Simulation summary

We ran r²SCAN on In4PdPt3 in R3 and found that its bandwidth of hyperbolic dispersion is 0.00 eV and its average interband contribution to Im(ε) in the 800–2500 nm range is 38.
We ran HSE on a tin vacancy defect in O5Sn2Zn in Cmcm and found that its trap level Et − Ev (0/1+) is 0.68 eV, its trap depth Ec − Et (0/1+) is 2.06 eV, its trap level Et − Ev (1−/0) is 1.98 eV, its trap depth Ec − Et (1−/0) is 0.76 eV, its trap level Et − Ev (4−/3−) is 2.64 eV and its trap depth Ec − Et (4−/3−) is 0.10 eV.
We ran PET-OMat-S (machine-learned potential) on Au5Ni in C2/m and found that its polycrystalline shear modulus in the Voigt-Reuss-Hill approximation is 17.28 GPa, its Young's modulus E in the Hill approximation is 49.81 GPa, its Poisson's ratio (Voigt–Reuss–Hill average) is 0.441, its longitudinal wave speed cL in a polycrystal is 3.093 km/s, its transverse sound velocity vt of the polycrystalline aggregate is 1.002 km/s and its Debye temperature from elastic wave velocities is 132.6 K.
When p-type conduction in 2H-molybdenum diselenide in P63/mmc is calculated with PBEsol on HSE06 bands, the m*_cond ∥ a at room temperature is 0.79 mₑ and the m*_cond (∥ c, 300 K) is 1.1 mₑ.
When NaAl11O17 in P63/mmc is calculated with vdW-DF3-opt2, the formation enthalpy is -3.2 eV per atom.
We ran r²SCAN on titanium in P6/mmm and found that its number of interstitial electrons per formula unit is 0.07.
When Cu6Ga6Mg in Immm is calculated with r²SCAN, the worst-axis ρ0λ is 13.3 ×10⁻¹⁶ Ω m².
When Co2O8P2Sr in P-1 is calculated with r2SCAN+U, the single-axis rms displacement u_rms (Sr, 0 K) is 0.041 Å, the single-axis rms displacement u_rms (Co, 0 K) is 0.045 Å, the single-axis rms displacement u_rms (P, 0 K) is 0.042 Å and the single-axis rms displacement u_rms (O, 0 K) is 0.061 Å.
Experimentally, Co7Hf (orthorhombic) has a saturation magnetisation of 1.08 T. When Co7Hf in P4/mmm is calculated with r2SCAN + spin-orbit coupling, the total spin magnetisation (μ₀M_spin) is 1.28 T.
We ran r²SCAN on a carbon substitutional on oxygen next to a tungsten substitutional on hafnium in monoclinic hafnium oxide in P21/c (remark: the host may rearrange around C_O–W_Hf(+4); C_O–W_Hf can rearrange into a lower defect) and found that its metastable trap level Et − Ev (3+/4+) is 1.24 eV.
When AgCu2La3 in P-3m1 is calculated with r²SCAN, the unscreened Drude plasma frequency ħω_p is 4.70 eV, the unscreened plasma energy (minimum over polarisation directions) is 4.48 eV, the lowest-energy plasmon is 10.86 eV, the localised surface plasmon Q factor (−ε1/ε2) for 633 nm light is 0.17, the fraction of incident sunlight absorbed by an opaque specimen is 41 % and the visible light transmission (VLT) through a 10 nm film is 30 %.
We ran r²SCAN on Co2Ni9Pd in P4/mmm and found that its mean Bader atomic volume of cobalt is 10.4 Å3, its mean Bader atomic volume of nickel is 10.7 Å3 and its mean Bader atomic volume of palladium is 14.6 Å3.
When N6Nb3Ti in P21/m is calculated with r²SCAN, the crystal density is 6.46 g cm⁻³, the energy above the convex hull of competing phases is 144 meV atom⁻¹, the E_coh per atom is 6.39 eV per atom and the DOS at the Fermi level is 0.19 per eV per atom.
We ran HSE on MoS8Sn2W in P3m1 (remark: doubtful: the gap is so narrow that the bands may be inverted) and found that its effective mass of electrons is 0.59 mₑ.
When MnAlO2 in R-3m is calculated with r²SCAN, the rigidity modulus is 109 GPa and the Young's modulus E is 272 GPa.
We ran r2SCAN shifted to the HSE06 gap on BaHo2O5Zn in Pnma and found that its index of refraction along a at a wavelength of 589 nm is 2.03, its RI at 589 nm (along b) is 2.01 and its c-axis refractive index at 589 nm is 2.01.
We ran r2SCAN+rVV10 on BiInSe5Sr2 in Cmc21 and found that its splitting of the top two valence bands is 0.37 eV.
We ran r2SCAN + spin-orbit coupling on electrons in Cu2BeSiS4 in I-42m and found that its maximum S²σ/τ at room temperature is 23 ×10¹⁰ W/(m K² s), its maximum S²σ/τ at 600 K is 74 ×10¹⁰ W/(m K² s) and its maximum S²σ/τ at 900 K is 120 ×10¹⁰ W/(m K² s).
When Pd(NO3)2 in P21/c is calculated with r2SCAN+rVV10, the specific heat cv at 298 K is 0.587 J g⁻¹ K⁻¹.
We ran r2SCAN shifted to the HSE06 gap on CsSeO2Cl in P21/m and found that its calculated absorption onset relative to the band gap is 0.03 eV, its threshold energy for direct absorption of 10 per micrometer is 3.27 eV, its direct absorption coefficient at 589 nm is 0.00 per μm and its maximum theoretical PV efficiency for a 0.5-micrometer-thick absorber (direct absorption only) is 2.5 %.
When Br8CsFe2Mn in Cm is calculated with r2SCAN+U+rVV10, the mh* along b is 3.3 mₑ and the mh* (∥ a) is 27 mₑ.
When Pb2S2SeZn in Cmc21 (-1.5% biaxial strain in the (001) plane, other dimensions held) is calculated with WC, the hole effective mass mh* harmonically averaged over directions is 0.723 mₑ.
Measurements on ZrO2 (P21/c) find a bulk modulus of 210 GPa (ZrO2 type, 7-coordinated). We ran optB88-vdW, Reuss's bound, as under hydrostatic pressure on m-zirconia and found that its bulk modulus is 157 GPa.
When F6Ge4S in R3 (at 1.5 GPa) is calculated with SevenNet-l3i5+D3(BJ) (machine-learned potential), the wavenumber of the lowest-lying optical phonon at the Brillouin zone centre (negative if imaginary) is 72.52 1/cm.